Calculated properties

CHGNet 0.3.0 (machine-learned potential) run on SnS2 (tin sulfide) (Fd-3m), uniaxial [001] strain of -3.6%, laterally clamped finished: minimum optical phonon frequency ω_min at the Γ point (imaginary modes negative) = 48.93 cm^-1
r²SCAN+rVV10 run on Rb3Bi2ScS6 (rubidium bismuth scandium sulfide) (C2/m) finished: b-axis hole mass mh,b = 0.55 m_e, hole mass along the a-axis = 0.60 m_e, hole effective mass perpendicular to the ab plane = 14 m_e
r2SCAN meta-GGA run on MgZr4C2Bi (P-6m2) finished: density of states at the Fermi energy including spin-orbit interaction = 0.53 per eV per atom
r2SCAN meta-GGA run on La2MgIn8 (P4/mmm) (remark: metallic, and in good metals electrons carry most of the heat) finished: bulk/shear modulus ratio = 2.01, vl = 3.49 km/s, transverse wave speed cT = 1.91 km/s, Debye velocity = 2.13 km/s, Debye characteristic temperature = 211 K, κph,min = 0.45 W/m-K
isotropic Eliashberg theory in r²SCAN run on Nb3Mo (Fm-3m) finished: isotropic Migdal–Eliashberg critical temperature = 6.4 K [observed: Nb0.75Mo0.25 (alloy, bcc, Im-3m): superconducting temperature 3.4 K]
r²SCAN+U run on SrV6O11 (strontium vanadium oxide) (P2_1/m) finished: elastic tensor component C11 = 340 GPa, elastic tensor component C12 = 118 GPa, elastic tensor component C13 = 157 GPa, elastic tensor component C22 = 309 GPa, elastic tensor component C23 = 123 GPa, elastic tensor component C33 = 312 GPa
SevenNet-l3i5 (machine-learned potential) run on stannite-type HgCu2GeTe4 finished: atomic volume = 29.6 Å3/atom
r²SCAN+rVV10 run on Pa-3 SrN2O6(111) on P-6m2 InSe(0001) finished: work of separation per unit area = 0.17 J m⁻², shortest film–substrate distance = 3.21 Å, interfacial dipole shift = -0.01 eV
r²SCAN+rVV10 with HSE06 band edges run on R-3m TlSbTe2(10-14) on Pm-3m CsPbCl3(110) finished: ΔEv (TlSbTe2 relative to CsPbCl3) = 0.713 eV, ΔEc (TlSbTe2 relative to CsPbCl3) = -0.728 eV
HSE06 hybrid DFT run on Cr3CoP6Te2O24 (P1) finished: highest Co on-site moment magnitude within atom-centered spheres = 2.51 μ_B, highest Cr on-site moment magnitude within atom-centered spheres = 2.47 μ_B, highest Te on-site moment magnitude within atom-centered spheres = 0.18 μ_B
r²SCAN+rVV10 shifted to the HSE06 gap run on C6H8ClN3O2 (P2_1/c) finished: direct-transition absorption onset at α = 1 × 10⁴ cm⁻¹ = 3.45 eV, calculated absorption onset relative to the band gap = 0.09 eV, direct-transition absorption onset at α = 10 × 10⁴ cm⁻¹ = 3.58 eV, coefficient of direct absorption for 589 nm light = 0.00 per μm, limiting efficiency of a 0.5-micrometre-thick solar cell based on the direct absorption spectrum = 1.5 %
r2SCAN meta-GGA run on Pd3GaO6 (palladium gallium oxide) (Cmmm) finished: (ρλ)_max (worst transport axis) = 137 ×10⁻¹⁶ Ω m²
r²SCAN+rVV10 with HSE06 band edges run on InNbO4 (010) (P2/c) on a Te2O5 (001) (P2_1) substrate finished: ΔEv (InNbO4 relative to Te2O5) = 0.203 eV, ΔEc (InNbO4 relative to Te2O5) = 1.74 eV
MS0 run on Zr4SnC2Sb (P-6m2), (11-20) surface, 6.7 Å film (remark: doubtful: it includes the strain energy of another functional's geometry) finished: γ_surf = 1.84 J m⁻²
r²SCAN+D3(BJ) run on TeAsCl (P6_3mc) finished: calculated VBM–CBM gap = 1.29 eV
Boltzmann equation in PET-MAD, on a structure that the potential relaxed and DFT didn't run on CuZnGaTe3 (copper zinc gallium telluride) (Cm), temperature: 300 finished: Tr(κL)/3 at 300 K (BTE, ML interatomic potential) = 11.41 W/m-K, largest eigenvalue of the κl tensor at 300 K (MLIP + BTE) = 11.85 W/m-K, min. principal κL (300 K, BTE, MLIP) = 10.83 W/m-K, lattice thermal conductivity anisotropy ratio κ_max/κ_min at 300 K (BTE, machine-learned potential) = 1.09, direction-averaged LTC in the isotopically pure limit at 300 K (MLP-based phonon BTE) = 11.70 W/m-K, mode-averaged relative phonon linewidth ⟨Γ/ω⟩ (MLFF + BTE, 300 K) = 1.12 %